At the r2SCAN+rVV10 level, the (100) AlAuSe$_2$ surface (space group P4$_2$/m) (outermost layer a half-occupied layer of Au, subsurface Se) shows a surface relaxation Δz of the outer Au atoms (relative to the slab center, outward positive) of -1.17 Å.
According to DFT (r2SCAN), the (100) PdMg$_8$ surface (space group I4/mmm) (outermost layer Mg, subsurface 2 Mg) has a surface relaxation Δz of the outer Mg atoms (relative to the slab center, outward positive) of 0.18 Å.
According to r2SCAN+U, the (11$\bar{1}$) FeSbO$_2$F$_2$ surface (space group C2/c) (outermost layer F, subsurface Sb) has a surface relaxation Δz of the outer F atoms (relative to the slab center, outward positive) of -0.06 Å.
According to r2SCAN+U, the (101) surface of CaFeO2 (space group P-421m) (ending in O over Fe) has a surface relaxation Δz of the outer O atoms (relative to the slab center, outward positive) of -0.29 Å.
At the r2SCAN+rVV10 level, the (100) La$_6$SiSe$_2$S$_3$ surface (space group C2/m) (outermost layer La$_2$SeS, subsurface La$_2$SiS) shows a surface relaxation Δz of the outer La atoms (relative to the slab center, outward positive) of -0.11 Å, a surface relaxation Δz of the outer S atoms (relative to the slab center, outward positive) of 0.04 Å and a surface relaxation Δz of the outer Se atoms (relative to the slab center, outward positive) of 0.13 Å.
At the DFT (r2SCAN) level, the (110) Hf$_3$Ge surface (space group P4$_2$/n) (outermost layer 2 Hf, subsurface HfGe) shows a surface relaxation Δz of the outer Hf atoms (relative to the slab center, outward positive) of -0.30 Å.
At the DFT (r2SCAN) level, the (10$\bar{1}$2) Mg$_5$CaAs$_4$ surface (space group P$\bar{3}$m1) (outermost layer Mg, subsurface Mg and As) shows a surface relaxation Δz of the outer Mg atoms (relative to the slab center, outward positive) of -0.24 Å.
At the r2SCAN+rVV10 level, a C14H8AgN5(110) slab (space group C2/c) (Ag termination above N, H and N) shows a surface relaxation Δz of the outer Ag atoms (relative to the slab center, outward positive) of -0.65 Å.
At the DFT (r2SCAN) level, the (011) SnRhCuS$_4$ surface (space group Imma) (outermost layer a half-occupied layer of Sn, subsurface Cu) shows a surface relaxation Δz of the outer Sn atoms (relative to the slab center, outward positive) of 0.18 Å.
According to DFT (r2SCAN), the (110) InMgCa$_3$ surface (space group Cmcm) (outermost layer Ca, subsurface Mg, Ca and In) has a surface relaxation Δz of the outer Ca atoms (relative to the slab center, outward positive) of -0.01 Å.
According to DFT (r2SCAN), the (103) Zn$_2$V$_3$ surface (space group I4/mmm) (outermost layer V, subsurface Zn, V and Zn) has a surface relaxation Δz of the outer V atoms (relative to the slab center, outward positive) of -0.33 Å.
At the r2SCAN+rVV10 level, the (010) surface of Y6OsI10 (space group P-1) (ending in I over I and YI) shows a surface relaxation Δz of the outer I atoms (relative to the slab center, outward positive) of 0.03 Å.
According to DFT (r2SCAN), the (0001) HfSc$_2$N$_2$ surface (space group R$\bar{3}$m) (outermost layer Sc, subsurface N) has a surface relaxation Δz of the outer Sc atoms (relative to the slab center, outward positive) of -0.02 Å.
At the r2SCAN+U level, the (001) surface of iron orthogermanate (Fe$_2$GeO$_4$) (space group I4$_1$/a) (outermost layer a half-occupied layer of Fe$_2$O$_4$, subsurface Ge, Fe$_2$O$_4$ and Ge) shows a surface relaxation Δz of the outer O atoms (relative to the slab center, outward positive) of 0.10 Å and a surface relaxation Δz of the outer Fe atoms (relative to the slab center, outward positive) of -0.32 Å.
According to DFT (r2SCAN), the (10$\bar{1}$1) Al$_2$Li$_3$ surface (space group R$\bar{3}$m) (outermost layer Li, subsurface Al) has a surface relaxation Δz of the outer Li atoms (relative to the slab center, outward positive) of 0.47 Å.
According to r2SCAN+U, the (10$\bar{1}$) surface of iron pyroborate (Fe$_2$B$_2$O$_5$) (space group P$\bar{1}$) (outermost layer O, subsurface Fe, B and 2 O) has a surface relaxation Δz of the outer O atoms (relative to the slab center, outward positive) of 0.13 Å.
At the DFT (r2SCAN) level, the KZn(BH4)Cl2(100) surface (space group P2_1/m) (terminated by half a layer of K over H and Cl) shows a surface relaxation Δz of the outer K atoms (relative to the slab center, outward positive) of -0.45 Å.
At the r2SCAN+rVV10 level, the (111) surface of Pr3AlN (space group Pm-3m) (ending in half a plane of N over Pr3Al) shows a surface relaxation Δz of the outer N atoms (relative to the slab center, outward positive) of -0.48 Å.
According to DFT (r2SCAN), the (120) Rh$_5$Ta$_4$Sb$_5$ surface (space group I$\bar{4}$) (outermost layer Rh5Ta4Sb5, subsurface Rh5Ta4Sb5) has a surface relaxation Δz of the outer Ta atoms (relative to the slab center, outward positive) of -0.13 Å.
According to DFT (r2SCAN), the (110) MoY$_2$O$_6$ surface (space group P4$_2$/mnm) (outermost layer O, subsurface 2 O) has a surface relaxation Δz of the outer O atoms (relative to the slab center, outward positive) of -0.02 Å.
At the r2SCAN+rVV10 level, the (110) Sr$_5$Ge$_2$P$_6$ surface (space group Pbam) (outermost layer Sr, subsurface P, Sr and GeP) shows a surface relaxation Δz of the outer Sr atoms (relative to the slab center, outward positive) of -0.29 Å.
At the DFT (r2SCAN) level, the (10-10) surface of TiPtGa (space group P63/mmc) (ending in PtGa over 2 Ti) shows a surface relaxation Δz of the outer Pt atoms (relative to the slab center, outward positive) of -0.08 Å and a surface relaxation Δz of the outer Ga atoms (relative to the slab center, outward positive) of 0.05 Å.
At the DFT (r2SCAN) level, the (100) surface of Fe4Pt (space group I4/m) (ending in Fe over Fe and Pt) shows a surface relaxation Δz of the outer Fe atoms (relative to the slab center, outward positive) of -0.14 Å.
At the DFT (r2SCAN) level, the (10$\bar{1}$0) surface of aluminum diboride (AlB$_2$) (space group P6/mmm) (outermost layer a half-occupied layer of Al, subsurface B) shows a surface relaxation Δz of the outer Al atoms (relative to the slab center, outward positive) of -0.11 Å.
At the DFT (r2SCAN) level, the (001) Al$_3$CuAs$_2$Se$_2$ surface (space group P$\bar{4}$m2) (outermost layer a half-occupied layer of Cu, subsurface Se) shows a surface relaxation Δz of the outer Cu atoms (relative to the slab center, outward positive) of -1.21 Å.
According to DFT (r2SCAN), the (001) Hg$_2$Sr surface (space group Imma) (outermost layer 2 Hg, subsurface Sr) has a surface relaxation Δz of the outer Hg atoms (relative to the slab center, outward positive) of 0.03 Å.
At the DFT (r2SCAN) level, the (023) V$_2$InO$_5$ surface (space group Cmcm) (outermost layer O, subsurface O, O, O, In and V$_2$O) shows a surface relaxation Δz of the outer O atoms (relative to the slab center, outward positive) of -0.06 Å.
According to DFT (r2SCAN), a MgTiCo4(110) slab (space group F-43m) (half a layer of Co termination above MgTiCo2) has a surface relaxation Δz of the outer Co atoms (relative to the slab center, outward positive) of -0.12 Å.
According to DFT (r2SCAN), the (100) surface of Sr2FeMoO6 (space group I4/m) (ending in half a plane of O over half a plane of O and Sr2FeMoO2) has a surface relaxation Δz of the outer O atoms (relative to the slab center, outward positive) of -0.17 Å.
At the r2SCAN+rVV10 level, the (10$\bar{1}$4) LuTlSe$_2$ surface (space group R$\bar{3}$m) (outermost layer Se, subsurface TlLu) shows a surface relaxation Δz of the outer Se atoms (relative to the slab center, outward positive) of -0.02 Å.
At the DFT (r2SCAN) level, the (10-11) surface of AlB2-type ScB2 (space group P6/mmm) (ending in B over Sc) shows a surface relaxation Δz of the outer B atoms (relative to the slab center, outward positive) of -0.23 Å.
At the r2SCAN+rVV10 level, the (101) surface of Sr4SeS3 (space group C2/m) (ending in Sr4SeS3 over Sr4SeS3) shows a surface relaxation Δz of the outer Sr atoms (relative to the slab center, outward positive) of -0.06 Å, a surface relaxation Δz of the outer S atoms (relative to the slab center, outward positive) of -0.02 Å and a surface relaxation Δz of the outer Se atoms (relative to the slab center, outward positive) of 0.09 Å.